First-principles data

PET-MAD, harmonic, on a structure that the potential relaxed and DFT didn't gives Hf2N3Rb (I4/mmm) a lowest zone-center optical phonon frequency (MLIP, imaginary shown as negative) of 120 cm-1, a highest Γ-point phonon frequency without LO-TO splitting (machine-learning potential) of 758 cm-1, a lowest cell-doubling zone-boundary phonon frequency (MLIP, imaginary modes shown as negative) of 66 cm-1, a largest imaginary phonon frequency from a machine-learning potential (given as negative, 0 if none) of 0 cm-1, a highest phonon frequency from a machine-learned interatomic potential of 867 cm-1 and an average vibrational frequency calculated with a machine-learned force field of 309 cm-1.